First-principles data

Calculations on SbO2 (Pna21) with PBE yield a unit cell volume of 336.7 Å³, a number of atoms in the cell of 24 and a volume per atom of 14.03 Å³. Calculations on Cs3CeHo2Te6 (C2/m) with r2SCAN+rVV10 yield a unit cell volume (24 atoms) of 949.9 Å³. Calculations on rutile RhO2 with PBEsol yield a unit cell volume of 61.41 Å³, a number of atoms in the cell of 6 and a volume per atom of 10.24 Å³. With SevenNet-0 (machine-learned potential), we obtain for body-centered cubic Ag a unit cell volume (2 atoms) of 36.21 Å³ and a volume per atom of 18.10 Å³. With PBEsol, we obtain for BeCuGaSe3 (Cc) a unit cell volume of 476.9 Å³ and a number of formula units Z of 4. Calculations on ZnHgSe2 (Cm) with PBEsol yield a unit cell volume of 406.8 Å³, a number of atoms in the cell of 16 and a volume per atom of 25.42 Å³. With SevenNet-l3i5 (machine-learned potential), we obtain for Bi4P4TeS5 (P2/m) (remark: doubtful: it relaxed to a cell whose proportions differ from the given one's by over 8%) a unit cell volume of 392.0 Å³ and a number of formula units Z of 1. With r²SCAN, we obtain for NbMoIr6 (P-6m2) a unit cell volume of 117.3 Å³, a number of formula units Z of 1 and a volume per atom of 14.66 Å³. With r2SCAN+rVV10, we obtain for GeSbS (P2221) a unit cell volume (Z = 4) of 326.6 Å³. With vdW-DF3-opt2, we obtain for B2 ScRu (Pm-3m) a unit cell volume of 32.18 Å³ and a number of formula units Z of 1. Calculations on W3MoSe4S4 (P-6m2) with r2SCAN+D4 yield a unit cell volume of 233.5 Å³ and a number of formula units Z of 1. Calculations on ScAlGaN3 (Cm) with SevenNet-l3i5 (machine-learned potential) yield a unit cell volume of 295.4 Å³ and a number of atoms in the cell of 24. Calculations on HfZrTi2O8 (P1) with PBE yield a unit cell volume of 132.5 Å³ and a number of atoms in the cell of 12. With PBEsol, we obtain for RbErS2 (P63/mmc) a unit cell volume of 208.9 Å³ and a number of formula units Z of 2. With PBEsol, we obtain for Ba2WAlO6 (Fm-3m) a unit cell volume (40 atoms) of 490.7 Å³. Calculations on LaPdAs (I41md) with HSE06 yield a unit cell volume of 271.4 Å³, a number of atoms in the cell of 12 and a volume per atom of 22.62 Å³. Calculations on Ru3Pt2Ni (P3m1) with HSE06 yield a unit cell volume (6 atoms) of 81.15 Å³ and a volume per atom of 13.52 Å³. With LDA, we obtain for HgCd2SSe2 (Cm) a unit cell volume (12 atoms) of 319.4 Å³. With PBEsol, we obtain for Ti6Si2As (P-62m) a unit cell volume (9 atoms) of 138.5 Å³. With r²SCAN, we obtain for La5Au2In (I4/mcm) a unit cell volume (32 atoms) of 998.7 Å³ and a volume per atom of 31.21 Å³. Calculations on Ca2Ag (I4/mcm) with PBEsol yield a unit cell volume of 356.8 Å³ and a number of formula units Z of 4. With HISS, we obtain for Au2ZnSnSTe3 (Cm) a unit cell volume of 459.2 Å³, a number of formula units Z of 2 and a volume per atom of 28.70 Å³. Calculations on Na3In3CrBr8 (C2/m) with r2SCAN+U+rVV10 yield a unit cell volume of 932.7 Å³ and a number of atoms in the cell of 30. With r²SCAN, we obtain for Nb10Co2Pt3 (Pmn21) a unit cell volume (Z = 2) of 492.6 Å³. With PET-OMat-S (machine-learned potential), we obtain for AuPd2Al4 (Cmmm) a unit cell volume (Z = 2) of 227.8 Å³ and a volume per atom of 16.27 Å³. Calculations on YLu5WO12 (P1) with PET-OMAD-S (machine-learned potential) yield a unit cell volume of 246.9 Å³, a number of atoms in the cell of 19 and a volume per atom of 12.99 Å³. Calculations on CsAlTe2 (I4/mcm) with r2SCAN+rVV10 yield a unit cell volume (Z = 4) of 584.6 Å³ and a volume per atom of 36.54 Å³. With EAM (force field), we obtain for Co2Ag (I4/mmm) a unit cell volume (Z = 2) of 79.97 Å³. With r²SCAN, we obtain for Zr5F16 (P4/nnc) a unit cell volume (42 atoms) of 487.6 Å³. Calculations on Mo6N (P-31m) with PBEsol yield a unit cell volume of 98.26 Å³ and a number of formula units Z of 1. Calculations on elpasolite Cs2LiLaCl6 (Fm-3m) with PET-OMat-S (machine-learned potential) yield a unit cell volume (40 atoms) of 1275 Å³ and a volume per atom of 31.88 Å³. With SevenNet-l3i5 (machine-learned potential), we obtain for YGaN2 (P-3m1) a unit cell volume (Z = 3) of 147.3 Å³ and a volume per atom of 12.28 Å³.